Computed values

rhombohedral RbBrF2 (space group R-3m, rhombohedral), (0001)-plane biaxial strain: -2.25%
functional: HISS
calculated direct band gap: 5.476 eV

hexagonal RbCsIn2Se4 (space group P-6m2, hexagonal)
functional: vdW-DF3-opt2
calculated direct band gap: 1.105 eV

SnMgSe2 (space group Pmc21), on the lattice of PbMgSe2
functional: PBEsol
calculated direct band gap: 1.429 eV

CuPt-ordered InGaP2 (space group R3m)
functional: HSE06
calculated direct band gap: 1.535 eV
experiment: band gap = 1.85 eV (CuPt-ordered, 298 K, ordered alloy, smallest gap observed)

AuNCO (space group R-3), on the lattice of AgNCO
functional: HSE06+D3(BJ)
calculated direct band gap: 2.822 eV

zinc-blende gallium nitride, ε = +3% along [111], all other strain components zero
functional: LDA
calculated direct band gap: 1.772 eV
experiment: unstrained GaN (zincblende, F-43m): band gap = 3.28 eV (0 K)

monoclinic C2H12Ga2N2 (space group P2_1/c, monoclinic), pressurized to 2 GPa
functional: HSE06+D3(BJ)
calculated direct band gap: 5.915 eV

rhombohedral lithium scandate (space group R-3m, rhombohedral)
functional: GW (G₀W₀@PBE)
calculated direct band gap: 5.355 eV